With vdW-DF-cx, we obtain for MgIrZn2 in P4/mmm a cell volume V of 57.83 Å³ and a number of formula units Z of 1.

Calculations on InPtDy in P6̄2m, #189 with DFT (r2SCAN) yield a volume of the unit cell (9 atoms) of 193.4 Å³.

Calculations on NaCaFeH6 in F-43m with DFT (r2SCAN) yield a cell volume V of 347.4 Å³ and a number of formula units Z of 4.

With DFT-LDA, we obtain for rutile titanium(IV) oxide in P4₂/mnm, #136 a conventional cell volume (6 atoms) of 60.35 Å³.

With DFT (r2SCAN), we obtain for Ag2AuIn4Pb2 in I4/mmm a cell volume V (Z = 2) of 459.0 Å³ and a volume per atom of 25.50 Å³.

Calculations on In8SiO14 in Pmc21 with DFT (r2SCAN) yield a cell volume (Z = 2) of 693.2 Å³ and a volume per atom of 15.07 Å³.

Calculations on wurtzite aluminium nitride in P6₃mc, #186 with SevenNet-0 (machine-learned potential) yield a volume of the unit cell (Z = 2) of 42.48 Å³ and a volume per atom of 10.62 Å³.

With DFT (PBE), we obtain for NbAlPb₂O₆ in P4/mmm, #123 a unit cell volume (10 atoms) of 125.3 Å³ and a volume per atom of 12.53 Å³.

Calculations on CaBeSi2N4 in I-4 with SevenNet-0 (machine-learned potential) yield a cell volume (16 atoms) of 169.9 Å³.

With PET-OMat-S (machine-learned potential), we obtain for TiNbCo4Al2 in P4/mmm a cell volume of 102.8 Å³, a number of atoms in the cell of 8 and a volume per atom of 12.85 Å³.

Calculations on InCs₃P₂ in Ibam, #72 with DFT (PBEsol) yield a unit cell volume (Z = 4) of 877.1 Å³.

Calculations on Ni₄B₃ in C2/c, #15 with DFT-LDA yield a unit cell volume of 226.2 Å³, a number of formula units Z of 4 and a volume per atom of 8.079 Å³.